{"compound": "Ti2Sn", "space_group": "P6_3/mmc, hexagonal", "method": "r2SCAN+rVV10", "hyperbolic bandwidth [eV]": 0.00, "CIE 1976 a,b chroma": 7, "perceptual lightness L*": 77, "color coordinate a*": -2, "CIE b*": 6, "minimum ħω_p over polarizations [eV]": 1.30}
{"compound": "LaNbSi", "space_group": "P4/nmm", "method": "r2SCAN", "hyperbolic bandwidth [eV]": 0.00, "CIE 1976 a,b chroma": 0.0, "perceptual lightness L*": 78, "color coordinate a*": 0.00, "CIE b*": 0.0, "minimum ħω_p over polarizations [eV]": 2.14}
{"compound": "CaMg6Zn3", "space_group": "P6_3mc, hexagonal", "method": "r2SCAN", "hyperbolic bandwidth [eV]": 0.00, "CIE 1976 a,b chroma": 0.0, "perceptual lightness L*": 92, "color coordinate a*": 0.00, "CIE b*": 0.0, "minimum ħω_p over polarizations [eV]": 4.10}